compound & space group & method & CIE L* & colour parameter a* & b* (CIELAB color) & chroma (C*$_{ab}$) \\
\hline
Pt$_{3}$InB & R$\bar{3}$m & r2SCAN & 78 & 2 & -3 & 3 \\
Sc$_{4}$Rh$_{3}$Ga & P4/mmm & r2SCAN & 73 & 3 & 9 & 9 \\